First-principles data

According to r2SCAN, Ba₄Zn₃Al (#25) (remark: metallic, and in good metals electrons carry most of the heat) has a K/μ of 2.15, a speed of sound (longitudinal) of 2.89 km/s, a vt of 1.55 km/s, a vm of 1.73 km/s, a Debye temperature θD of 157 K and a minimal lattice thermal conductivity (k_min) of 0.31 W/(m K).
According to r2SCAN, Y2Ni2Pd (Immm) (remark: metallic, and in good metals electrons carry most of the heat) has a K/μ of 4.49, a speed of sound (longitudinal) of 4.32 km/s, a vt of 1.79 km/s, a vm of 2.02 km/s, a Debye temperature θD of 228 K and a minimal lattice thermal conductivity (k_min) of 0.63 W/(m K).
At the r2SCAN level, Mn₃GeC (#221) (remark: metallic, and in good metals electrons carry most of the heat) shows a K/μ of 1.61, a speed of sound (longitudinal) of 5.29 km/s, a vt of 3.08 km/s, a vm of 3.42 km/s, a Debye temperature θD of 436 K and a minimal lattice thermal conductivity (k_min) of 1.2 W/(m K).
According to r2SCAN, Pd3PtGa4 (R3) (remark: metallic, and in good metals electrons carry most of the heat) has a K/μ of 2.61, a speed of sound (longitudinal) of 4.62 km/s, a vt of 2.33 km/s, a vm of 2.61 km/s, a Debye temperature θD of 317 K and a minimal lattice thermal conductivity (k_min) of 0.86 W/(m K).